Computed values

MnSeS [R3m] was studied in r²SCAN+rVV10, where its avg. Bader vol. (Mn) equals 9.4 Å^3, its avg. Bader vol. (Se) equals 26.1 Å^3 and its avg. Bader vol. (S) equals 24.2 Å^3.
Within r2SCAN, Ca4Ga3Ge [Pmm2] is found to have an avg. Bader vol. (Ca) of 16.0 Å^3, an avg. Bader vol. (Ga) of 35.3 Å^3 and an avg. Bader vol. (Ge) of 37.4 Å^3.
Within r²SCAN+rVV10, Ba8Bi3Sb2 [Cmmm] is found to have an avg. Bader vol. (Ba) of 34.6 Å^3, an avg. Bader vol. (Bi) of 60.0 Å^3 and an avg. Bader vol. (Sb) of 69.6 Å^3.
Within r2SCAN, Hf3TcRu2 [P4/mmm] is found to have an avg. Bader vol. (Hf) of 13.0 Å^3, an avg. Bader vol. (Tc) of 20.7 Å^3 and an avg. Bader vol. (Ru) of 21.0 Å^3.
Within r²SCAN+rVV10, Ta2MoTe6 [C2/m] is found to have an avg. Bader vol. (Ta) of 15.2 Å^3, an avg. Bader vol. (Mo) of 16.8 Å^3 and an avg. Bader vol. (Te) of 32.6 Å^3.
Within r2SCAN, beta′-Mg9Si5 is found to have an avg. Bader vol. (Mg) of 6.9 Å^3 and an avg. Bader vol. (Si) of 41.9 Å^3.
Ba2AgZnN [P21/m] was studied in r²SCAN+rVV10, where its avg. Bader vol. (Ba) equals 29.5 Å^3, its avg. Bader vol. (Ag) equals 36.5 Å^3, its avg. Bader vol. (Zn) equals 20.6 Å^3 and its avg. Bader vol. (N) equals 18.8 Å^3.
Within r²SCAN+rVV10, AuS [C2/m] is found to have an avg. Bader vol. (Au) of 22.5 Å^3 and an avg. Bader vol. (S) of 20.6 Å^3.
beta-Sr2CrO4 [Pna21] was studied in r²SCAN+U, where its avg. Bader vol. (Sr) equals 16.7 Å^3, its avg. Bader vol. (Cr) equals 8.0 Å^3 and its avg. Bader vol. (O) equals 15.4 Å^3.
Within r2SCAN, Ba5Au3 [P63/mcm] is found to have an avg. Bader vol. (Ba) of 34.7 Å^3 and an avg. Bader vol. (Au) of 44.3 Å^3.
Hf6GeAs3P2 [C2/m] was studied in r2SCAN, where its avg. Bader vol. (Hf) equals 13.9 Å^3, its avg. Bader vol. (Ge) equals 24.2 Å^3, its avg. Bader vol. (As) equals 25.4 Å^3 and its avg. Bader vol. (P) equals 22.7 Å^3.
Within r2SCAN, Mn3FeP2 [Pmc21] is found to have an avg. Bader vol. (Mn) of 10.3 Å^3, an avg. Bader vol. (Fe) of 10.7 Å^3 and an avg. Bader vol. (P) of 15.6 Å^3.
Cu2FeBr6 [C2/c] was studied in r²SCAN+U+rVV10, where its avg. Bader vol. (Cu) equals 14.2 Å^3, its avg. Bader vol. (Fe) equals 12.6 Å^3 and its avg. Bader vol. (Br) equals 34.7 Å^3.
La11Zn4Al9 [Cmmm] was studied in r2SCAN, where its avg. Bader vol. (La) equals 25.1 Å^3, its avg. Bader vol. (Zn) equals 23.1 Å^3 and its avg. Bader vol. (Al) equals 28.8 Å^3.
Bi2MnS4 [Fd-3m] was studied in r²SCAN+rVV10, where its avg. Bader vol. (Bi) equals 21.4 Å^3, its avg. Bader vol. (Mn) equals 14.9 Å^3 and its avg. Bader vol. (S) equals 29.8 Å^3.
Mg3Ni2Sn3 [Cmcm] was studied in r2SCAN, where its avg. Bader vol. (Mg) equals 7.1 Å^3, its avg. Bader vol. (Ni) equals 21.2 Å^3 and its avg. Bader vol. (Sn) equals 31.0 Å^3.